| Crystal | Symmetry | Method | Result |
|---|---|---|---|
| rhombohedral Au2In2SnSb | R3m, No. 160 | DFT (r2SCAN) | volume of the conventional unit cell (hexagonal axes, 18 atoms) 446.5 Å³ |
| rhombohedral Ce15B8N25 | R-3c, No. 167 | r²SCAN+D3 | volume of the unit cell (hexagonal axes) 3620 Å³; number of formula units Z 6 |
| YbPdAl2 | Cmcm | DFT (r2SCAN) | unit cell volume 303.7 Å³; number of atoms in the cell 16 |
| WC-type niobium nitride | - | LAK | unit cell volume (2 atoms) 22.84 Å³ |
| monoclinic LaSc5 | Cm, No. 8 | DFT (r2SCAN) | volume of the conventional unit cell 322.6 Å³; number of atoms in the cell 12 |
| orthorhombic BeCdSeTe | Pmm2, No. 25 | PET-OMAD-S (machine-learned potential) | cell volume V 99.06 Å³; number of formula units Z 1; volume per atom 24.76 Å³ |
| trigonal AuPbBi | P3m1, No. 156 | OFR2 | unit-cell volume 84.45 Å³; number of atoms in the cell 3 |
| monoclinic Sr2LaGa11O20 | Cm, No. 8 | DFT (r2SCAN) | unit cell volume 862.9 Å³; number of formula units Z 2; volume per atom 12.69 Å³ |
| monoclinic La6CP2S3 | C2/m, No. 12 | r²SCAN+rVV10 | unit cell volume (Z = 2) 612.2 Å³; volume per atom 25.51 Å³ |
| rhombohedral Li2MgC2O6 | R-3, No. 148 | DFT (PBE) | unit cell volume (hexagonal axes) 318.9 Å³; number of formula units Z 3 |
| Li3In | Fm-3m | r²SCAN+rVV10 | unit cell volume 290.2 Å³; number of formula units Z 4 |
| cubic cobalt aluminide (CoAl) | P2_13, No. 198 | EAM (force field) | conventional cell volume (Z = 4) 111.7 Å³ |